First-principles data

Ca6GeO8 (space group Fm-3m, No. 225) by DFT (r2SCAN) -> rigidity modulus 75.6 GPa, Young's modulus 186 GPa, Poisson's ratio 0.23, ρ_calc 3.53 g/cm3, bulk modulus B 116 GPa, universal elastic anisotropy index 0.01
MnIr3Al2 (space group P-3m1, No. 164) by DFT (r2SCAN) -> rigidity modulus 130 GPa, Young's modulus 331 GPa, Poisson's ratio 0.27, ρ_calc 13.9 g/cm3, bulk modulus B 241 GPa, universal elastic anisotropy index 0.17